Calculated properties

- zinc aluminate spinel: r2SCAN meta-GGA electron-phonon contribution to the band gap temperature coefficient at room temperature (fixed lattice) -0.38 meV/K, electron-phonon zero-point renormalization of the band gap (fixed lattice) -505 meV, electron-phonon renormalization of the band gap at room temperature (fixed lattice) -554 meV
- SrSi2O5 [Cmce]: r2SCAN meta-GGA electron-phonon contribution to the band gap temperature coefficient at room temperature (fixed lattice) -0.82 meV/K, electron-phonon zero-point renormalization of the band gap (fixed lattice) -707 meV, electron-phonon renormalization of the band gap at room temperature (fixed lattice) -840 meV
- PKU-5 (Al4B6O15): r2SCAN meta-GGA bandgap temperature coefficient dE_g/dT at room temperature -0.64 meV/K, energy gap shift due to zero-point motion -985 meV, vibrational correction to the energy gap at room temperature including zero-point motion -1071 meV, thermal shift of the energy gap on going from 0 to 300 K -86 meV, average ion-clamped dielectric constant 2.60
- β-NaFeO2-type lithium thioindate: r2SCAN meta-GGA electron-phonon contribution to the band gap temperature coefficient at room temperature (fixed lattice) -0.78 meV/K, electron-phonon zero-point renormalization of the band gap (fixed lattice) -169 meV, electron-phonon renormalization of the band gap at room temperature (fixed lattice) -331 meV
- CaIn2O4 [Fd-3m]: r2SCAN meta-GGA bandgap temperature coefficient dE_g/dT at room temperature -0.66 meV/K, energy gap shift due to zero-point motion -396 meV, vibrational correction to the energy gap at room temperature including zero-point motion -497 meV, thermal shift of the energy gap on going from 0 to 300 K -101 meV, average ion-clamped dielectric constant 3.70
- silver(III) oxide [Fdd2]: r2SCAN meta-GGA bandgap temperature coefficient dE_g/dT at room temperature -0.28 meV/K, energy gap shift due to zero-point motion -83 meV, vibrational correction to the energy gap at room temperature including zero-point motion -133 meV, thermal shift of the energy gap on going from 0 to 300 K -50 meV, average ion-clamped dielectric constant 11.40
- CuGa3As2Te2 [P-4m2]: r2SCAN meta-GGA electron-phonon contribution to the band gap temperature coefficient at room temperature (fixed lattice) -0.14 meV/K, electron-phonon zero-point renormalization of the band gap (fixed lattice) -18 meV, electron-phonon renormalization of the band gap at room temperature (fixed lattice) -49 meV
- zinc-blende ZnS: r2SCAN meta-GGA thermal expansion contribution to the band gap temperature coefficient at room temperature -0.09 meV/K, ΔE$_{g}$ from zero-point lattice expansion -25 meV, band gap shift at room temperature due to zero-point and thermal lattice expansion -38 meV
- Sr$_{2}$BN$_{2}$F [Pnma]: r2SCAN meta-GGA thermal expansion contribution to the band gap temperature coefficient at room temperature -0.13 meV/K, ΔE$_{g}$ from zero-point lattice expansion -28 meV, band gap shift at room temperature due to zero-point and thermal lattice expansion -50 meV